Simulation summary

Compound  Space group  Method  Result
In4PAs3  Amm2  DFT-PBEsol  unit cell volume 439.8 Å³; number of atoms in the cell 16; volume per atom 27.49 Å³
TiCoCu2  Fmmm  hybrid DFT (HSE06)  unit cell volume 192.1 Å³; number of atoms in the cell 16